Ta2WO8 in Cm, +0.75% biaxial strain in the (001) plane by PBEsol (remark: doubtful) => shortest distance from W to its first shell of neighbours 1.774 Å, longest distance from W to its first shell of neighbours 2.090 Å